MnMoNi6 (#187) by HSE06 hybrid DFT (remark: doubtful: the cell isn't fully relaxed) => cell volume V 95.67 Å³, number of atoms in the cell 8